Computed values

Q: What does GGA-PBEsol give for Zr4TiAg intermetallic in P4/mmm?
A: The second-order elastic constant C33 is 141.2 GPa, the second-order elastic constant C44 is 54.57 GPa, the intraband plasma frequency ωp (isotropic average) is 3.422 eV, the intraband plasma frequency ωp (E ∥ ab) is 3.757 eV, the intraband plasma energy for polarisation parallel to the c axis is 2.625 eV and the direction-averaged ρλ is 13.48 10⁻¹⁶ Ω m².

Task: estimate the GGA-PBEsol result for Li3VSSe3 in R3m.
Answer: second-order elastic constant C33 14.82 GPa, second-order elastic constant C44 9.55 GPa, longitudinal wave velocity of the polycrystalline aggregate 2.600 km s⁻¹, speed of sound (shear waves, polycrystal) 1.358 km s⁻¹ and Debye temperature derived from elastic moduli 149.7 K

Task: estimate the rVV10 result for Ge2Bi2S5 in P-3m1.
Answer: second-order elastic constant C33 54.41 GPa, second-order elastic constant C44 25.87 GPa and isotropic Poisson ratio (VRH) 0.242

Task: estimate the PBEsol+D3(BJ) result for CsLiSe in P-6m2.
Answer: second-order elastic constant C33 47.82 GPa, second-order elastic constant C44 15.58 GPa, isotropic Poisson ratio (VRH) 0.244, longitudinal wave velocity of the polycrystalline aggregate 3.333 km s⁻¹, speed of sound (shear waves, polycrystal) 1.939 km s⁻¹ and Debye temperature derived from elastic moduli 210.4 K

Task: estimate the GGA-PBEsol result for RbMgAgTe2 (rubidium magnesium silver telluride) in I-4m2.
Answer: second-order elastic constant C33 35.39 GPa, second-order elastic constant C44 8.10 GPa, isotropic Poisson ratio (VRH) 0.296, longitudinal wave velocity of the polycrystalline aggregate 2.718 km s⁻¹, speed of sound (shear waves, polycrystal) 1.462 km s⁻¹ and Debye temperature derived from elastic moduli 155.0 K

Task: estimate the r²SCAN result for Nb2TaAu2 in I4/mmm.
Answer: second-order elastic constant C33 286.4 GPa, second-order elastic constant C44 70.92 GPa, isotropic Poisson ratio (VRH) 0.344, longitudinal wave velocity of the polycrystalline aggregate 4.451 km s⁻¹, speed of sound (shear waves, polycrystal) 2.172 km s⁻¹ and Debye temperature derived from elastic moduli 278.9 K

Q: What does GGA-PBE give for BaMn2P2 (barium manganese phosphide) in I4/mmm?
A: The second-order elastic constant C33 is 87.5 GPa, the second-order elastic constant C44 is 34.4 GPa and the second-order elastic constant C66 is 47.1 GPa.

Q: What does GGA-PBEsol give for Ta6Pd7 intermetallic in R-3m (on the lattice of Ta6Ni7)?
A: The second-order elastic constant C33 is 748.6 GPa, the second-order elastic constant C44 is 106.2 GPa, the isotropic Poisson ratio (VRH) is 0.348, the longitudinal wave velocity of the polycrystalline aggregate is 6.331 km s⁻¹, the speed of sound (shear waves, polycrystal) is 3.056 km s⁻¹ and the Debye temperature derived from elastic moduli is 430.2 K.